First-principles data

Calculations on Cs2B6H6 in Fm-3m with r²SCAN yield an asymmetry parameter of the electric field gradient at H of 0.00, a H quadrupolar coupling magnitude of 0.134 MHz and a H NQR frequency ν_NQR (highest line) of 0.101 MHz.
With r²SCAN, we obtain for Mg3Rh2Ga4 in C2/m a formation energy per atom of -0.49 eV/atom.
Calculations on YSiF7 in P21 with HSE yield a calculated electronic band gap of 10.18 eV.
Calculations on RaSrCl4 in P4/mmm with r2SCAN+rVV10 yield an EFG tensor eigenvalue Vzz for Cl of -1.64 ×10²¹ V/m², an asymmetry parameter of the electric field gradient at Cl of 0.89, a Cl quadrupolar coupling magnitude of 3.24 MHz and a Cl NQR frequency ν_NQR (highest line) of 1.82 MHz.
With GGA-PBEsol, we obtain for MgLuNi2P2 in P-3m1 a B0 of 110 GPa.
Calculations on Sc5CS5 in C2/m with r²SCAN yield a reflectance at a wavelength of 450 nm of 26 %, a reflectance at a wavelength of 550 nm of 29 %, a reflectance at a wavelength of 633 nm of 27 % and a reflectance at a wavelength of 650 nm of 26 %.
Calculations on Pb6S2SeTe3 in C2/m with GGA-PBEsol (remark: doubtful) yield a hole conductivity effective mass (directional harmonic mean) of 0.106 m₀.
With r2SCAN with HSE06 band edges, we obtain for the Ni5Ga3/3C-SiC(110) interface (remark: this method failed its lab check) a Schottky barrier Φn of 0.65 eV and a Schottky barrier Φp of 1.57 eV.
Calculations on Sc2GaP in R-3m with WC yield an average DOS within approximately ±0.2 eV of the Fermi level of 0.455 states/eV per atom and a Fermi velocity averaged over the Fermi surface of 5.048 10⁵ m/s.
Calculations on KMnTiCl6 in C2/c with r2SCAN+U+rVV10 yield an electron effective mass mn* (density of states) of 9.8 m₀, a conduction-band effective DOS at room temperature of 7.7e+20 per cm³, an energy of the next same-spin conduction band above the lowest conduction band of 0.00 eV, an energy separation to the opposite-spin conduction band minimum of 0.67 eV, an effective hole mass of 7.1 m₀ and a density of states effective mass of holes of 6.8 m₀.
Calculations on a neutral Nb vacancy in Nb2Rh2InSb in I-42d (24-atom cell, from the pure elements) with HSE (remark: doubtful: it includes the strain energy of another functional's geometry) yield a defect formation energy of 3.84 eV.
With HSE06 + SOC, we obtain for Zn2SnTe4 in P-42m an intrinsic conductivity normalised by the relaxation time τ at room temperature of 0.018 ×10¹⁸ per Ω m s, an intrinsic conductivity normalised by the relaxation time τ at 600 K of 0.36 ×10¹⁸ per Ω m s and an intrinsic conductivity normalised by the relaxation time τ at 900 K of 1.4 ×10¹⁸ per Ω m s.
Calculations on Nb2V3Ge in R-3m with GGA-PBEsol yield a net spin moment of 0.00 μ_B/atom.
With GGA-PBEsol, we obtain for ordered K1.5Rb0.5CuSb in Pm an average distance from the Cu site to its 2 nearest neighbors of 2.488 Å.
Calculations on MnPdPt2O6 in Cmmm with r2SCAN+rVV10 (remark: not the ground state) yield an average DOS within approximately ±0.4 eV of the Fermi level of 0.110 states/eV per atom, a DOS spin polarization near EF of 11.66 %, a maximum site-projected spin moment of 4.374 Bohr magnetons and an energy relative to the composition-weighted average of MnPt3O6 and MnPd3O6 in their Cmmm forms of -31.24 meV per atom.
Calculations on K2NpS3 in C2/m with r2SCAN+rVV10 shifted to the HSE06 gap yield a long-wavelength limit of the optical refractive index n∞ of 2.13, an optical dielectric constant of 4.53, a n at 589 nm of 2.26, a Δn(λ → ∞) of 0.156, an optical birefringence at 589 nm of 0.256 and an energy at which direct absorption first reaches 1 per micrometre of 2.63 eV.
With r2SCAN+rVV10 and r2SCAN, we obtain for CuCd2GaSe4 in I-42m an average electronic contribution to the dielectric constant of 8.16.
Calculations on conduction electrons in melilite-type Ba2MgGe2O7 with HSE06 + SOC yield a thermoelectric power (TEP) at 600 K with doping of 1e+18 per cubic centimetre of -469 uV/K, a thermoelectric power (TEP) at 600 K with doping of 1e+19 per cubic centimetre of -275 uV/K and a thermoelectric power (TEP) at 600 K with doping of 1e+20 per cubic centimetre of -108 uV/K.
Calculations on Cu2MnSnO4 in P2/m with r2SCAN+U yield a net spin moment of 0.00 μ_B/atom.
With r2SCAN+rVV10 with HSE06 band edges, we obtain for As on Te's site in AgAl3As2Te2 in P-4m2 a no. of unpaired electrons for defect charge 0 of 1 and a no. of unpaired electrons for defect charge -1 of 0.00.
Calculations on the point defect V_O in huntite (CaMg3(CO3)4) (18f site at (0.01, 0.21, 0.18)) with DD-RSH-CAM (remark: further charges may be stable) yield a (0/+2) CTL above the VBM of 4.74 eV, a (0/+2) CTL below the CBM of 5.41 eV, a (-1/0) CTL above the VBM of 8.02 eV, a (-1/0) CTL below the CBM of 2.12 eV, a (-2/-1) CTL above the VBM of 9.08 eV and a (-2/-1) CTL below the CBM of 1.07 eV.
With r²SCAN, we obtain for Sc3ZnGa3 in C2/m a formation energy per atom of -0.63 eV/atom.
With r2SCAN + SOC, we obtain for YCuS2 in P3m1 a SOC-induced valence-band spin splitting of 0.00 meV, a conduction-band spin splitting of 0.00 meV and a k-linear conduction-band spin-splitting coefficient of 0.06 eV Å.
Calculations on CaPdPO6 in P312 (-1.2% equibiaxial strain in (0001)) with TM yield a strain energy Es of 3.670 meV per atom and a mean in-plane stress σ∥ (positive = tensile) of -3.985 GPa.